Simulation summary

TbSb2 (space group P4/nmm) / r2SCAN+rVV10 / unit cell volume 164.0 Å³ / number of atoms in the cell 6
tetragonal RuCo3Al4 (space group P4/mmm, no. 123) / PBEsol / unit cell volume 94.26 Å³ / number of atoms in the cell 8
triclinic Hf7VO16 (space group P1, no. 1) / r2SCAN0 / unit cell volume 270.2 Å³ / number of formula units Z 1 / volume per atom 11.26 Å³
cubic CeMnNi4 (space group F-43m, no. 216) / r²SCAN / unit cell volume 330.5 Å³ / number of atoms in the cell 24
rhombohedral Ba4HfO6 (space group R-3c, no. 167) / PBEsol / unit cell volume (hexagonal axes, 66 atoms) 1172 Å³ / volume per atom 17.76 Å³
triclinic MgBeSn2P2As2 (space group P1, no. 1) / r²SCAN / unit cell volume 188.2 Å³ / number of formula units Z 1
Au (space group C2/m) / EAM (force field) / unit cell volume 102.1 Å³ / number of atoms in the cell 6
orthorhombic NaCoMnO4 (space group Pmmn, no. 59) / PBE+U / unit cell volume (Z = 4) 323.1 Å³ / volume per atom 11.54 Å³
RbCl2F (space group P4/mmm) / PET-MAD-S 1.6 (machine-learned potential) / unit cell volume 107.7 Å³ / number of formula units Z 1
trigonal Ge2PbC3 (space group P3m1, no. 156) / r2SCAN+D3(BJ) / unit cell volume (Z = 1) 86.66 Å³
Pb3Zn2Se5 (space group R3m) / r2SCAN+rVV10 / unit cell volume (hexagonal axes) 813.2 Å³ / number of formula units Z 3
monoclinic Cd3ZnS2Te2 (space group Pm, no. 6) / r²SCAN / unit cell volume 228.0 Å³ / number of formula units Z 1 / volume per atom 28.50 Å³
trigonal TiVTaS6 (space group P3m1, no. 156) / r2SCAN+D3(BJ) / unit cell volume 167.3 Å³ / number of formula units Z 1
orthorhombic In4GaAsSb4 (space group Imm2, no. 44) / SOGGA / unit cell volume 634.8 Å³ / number of formula units Z 2
wurtz-stannite ZnCu2SiS4 / r2SCAN+D3(BJ) / unit cell volume (16 atoms) 281.8 Å³ / volume per atom 17.61 Å³
orthorhombic Cs4H2ClF (space group Imma, no. 74) / r2SCAN+rVV10 / unit cell volume 1043 Å³ / number of formula units Z 4